{"compound": "C5H9Cl2O3V", "space_group": "#15", "method": "r2SCAN+rVV10", "2p-projected electron count per O site in the occupied bands": 4.5, "normalized first moment of the occupied O 2p projected density of states about the VBM [eV]": -3.17, "3p-projected electron count per Cl site in the occupied bands": 5.4, "normalized first moment of the occupied Cl 3p projected density of states about the VBM [eV]": -1.87}
{"compound": "Ca2Au6In3", "space_group": "#65", "method": "DFT (r2SCAN)", "DOS at the Fermi level [per eV per atom]": 0.37}